Computed values

PET-OMat-S (machine-learned potential) predicts that Zn2Pt2YSr in P-3m1 has a bulk modulus K of 68 GPa.
DFT (r2SCAN) predicts that Rh4Sc5Si6 in Immm has a bulk modulus K of 140 GPa.
DFT (r2SCAN) predicts that Al2MgSiP4 in Pc has a bulk modulus K of 84 GPa.
DFT (r2SCAN) gives BaSn in I41/amd a bulk modulus K of 28 GPa.
r²SCAN+rVV10 gives Rb6OBr4 in R-3c a bulk modulus K of 15 GPa.
r²SCAN+rVV10 predicts that SnY6As2Se3 in C2/m has a bulk modulus K of 77 GPa.
DFT (PBEsol) gives Be2Si2PBi3 in C2 a bulk modulus K of 60 GPa.
DFT (r2SCAN) gives HfZnF6 in Fm-3m a bulk modulus K of 92 GPa.
DFT (r2SCAN) gives Sc4TiN5 in C2/m a bulk modulus K of 228 GPa.
r²SCAN+U gives Ti3CrCu3HoO12 in R-3 a bulk modulus K of 230 GPa.
DFT (r2SCAN) predicts that SnZr2Hf in P4/mmm has a bulk modulus K of 109 GPa.
DFT (r2SCAN) gives ScYLa2S4 in P2/m a bulk modulus K of 91 GPa.
EAM (force field) gives AlTaTi in P63/mmc a bulk modulus K of 113 GPa.
DFT (r2SCAN) predicts that Zr15PoO32 in P1 has a bulk modulus K of 188 GPa.
r²SCAN+U gives NiAlCrO4 in P4122 a bulk modulus K of 221 GPa.
PET-OMAD-S (machine-learned potential) gives Ba4P2S in Fd-3m a bulk modulus K of 29 GPa.
DFT (r2SCAN) predicts that Ru5CoSc6 in Immm has a bulk modulus K of 137 GPa.
r²SCAN+rVV10 gives AuBiCaSe3 in P21/m a bulk modulus K of 52 GPa.
DFT (r2SCAN) gives Ru2LaGeAs in I4mm a bulk modulus K of 127 GPa.
DFT (r2SCAN) predicts that LiCu6 in R-3 has a bulk modulus K of 127 GPa.
r²SCAN+rVV10 predicts that CaLi6Cl8 in Fm-3m has a bulk modulus K of 31 GPa.
DFT (r2SCAN) gives VLaS3 in Pnma a bulk modulus K of 90 GPa.
DFT (r2SCAN) gives RbAsF6 in R-3 a bulk modulus K of 18 GPa.
DFT (r2SCAN) predicts that Lu3Ge4 in Cmcm has a bulk modulus K of 86 GPa.